DFT results

We ran r2SCAN on AlAs8Ga4In3 (Pm, No. 6) and found that its volume of the unit cell (16 atoms) is 397.5 Å³ and its volume per atom is 24.84 Å³. We ran PET-OMat-S (machine-learned potential) on Fe2Ga5InSc8 (I4/mmm, No. 139) and found that its volume of the unit cell is 591.5 Å³ and its number of formula units Z is 2. We ran r2SCAN on Ca2Fe3Ge4Ir (P1, No. 1) and found that its volume of the unit cell is 173.2 Å³, its number of atoms in the cell is 10 and its volume per atom is 17.32 Å³. When In5AlP5As (P3m1) is calculated with PET-OMAD-S (machine-learned potential), the volume of the unit cell is 299.6 Å³ and the number of formula units Z is 1. When In2Te3 (Imm2, No. 44) is calculated with r²SCAN+D4, the volume of the unit cell is 365.1 Å³, the number of formula units Z is 2 and the volume per atom is 36.51 Å³. We ran SevenNet-0 (machine-learned potential) on AlCuTe2 (P3m1, No. 156) and found that its volume of the unit cell (4 atoms) is 112.1 Å³. When Al2GaInN4 (P-42m, No. 111) is calculated with PBEsol, the volume of the unit cell (8 atoms) is 95.78 Å³ and the volume per atom is 11.97 Å³. When NbO7Y3 (C2221, No. 20) is calculated with HSE06, the volume of the unit cell is 582.6 Å³ and the number of atoms in the cell is 44. When YRh2Sn4 (Pnma) is calculated with r2SCAN, the volume of the unit cell is 586.6 Å³ and the number of atoms in the cell is 28. We ran r2SCAN on LiSiY (P-6m2, No. 187) and found that its volume of the unit cell (9 atoms) is 177.8 Å³. When Al2GaO6Sc (P-3m1, No. 164) is calculated with PBEsol, the volume of the unit cell (10 atoms) is 99.75 Å³. When V2O5 (P212121) is calculated with r2SCAN, the volume of the unit cell is 373.8 Å³ and the number of atoms in the cell is 28. When CsCuS (Cmcm, No. 63) is calculated with WC, the volume of the unit cell (12 atoms) is 433.2 Å³. When As2Ga4NSb (I-4, No. 82) is calculated with HSEsol+SOC, the volume of the unit cell (16 atoms) is 321.1 Å³ and the volume per atom is 20.07 Å³. When O7SiSr3Ti (I4mm, No. 107) is calculated with r2SCAN, the volume of the unit cell (Z = 2) is 289.4 Å³. When Al4Cu5In (P4/mmm, No. 123) is calculated with HSE06, the volume of the unit cell is 142.8 Å³, the number of atoms in the cell is 10 and the volume per atom is 14.28 Å³. When Bi7F11O5 (C2, No. 5) is calculated with B3LYP (remark: it relaxed far from the starting structure), the volume of the unit cell (46 atoms) is 722.7 Å³. We ran SevenNet-0 (machine-learned potential) on HfO8Zr3 (R-3m, No. 166) and found that its volume of the unit cell (hexagonal axes) is 405.2 Å³ and its number of formula units Z is 3. We ran r2SCAN on SiTe29Zn30 (P1, No. 1) and found that its volume of the unit cell is 1699 Å³, its number of atoms in the cell is 60 and its volume per atom is 28.31 Å³. When HgSe2Sn (P63mc, No. 186) is calculated with sX-LDA, the volume of the unit cell is 241.7 Å³, the number of formula units Z is 2 and the volume per atom is 30.21 Å³. When Lu2O2Te (P-3m1) is calculated with HSE06, the volume of the unit cell is 89.74 Å³ and the number of formula units Z is 1. When Rb2PdCdHgCl8 (Cm) is calculated with PBEsol, the volume of the unit cell is 695.6 Å³ and the number of formula units Z is 2. When AsTi6Zn2 (P-62m, No. 189) is calculated with r2SCAN, the volume of the unit cell is 146.0 Å³ and the number of formula units Z is 1. When Ni3V2 (Cmcm, No. 63) is calculated with r2SCAN, the volume of the unit cell is 229.9 Å³, the number of formula units Z is 4 and the volume per atom is 11.49 Å³.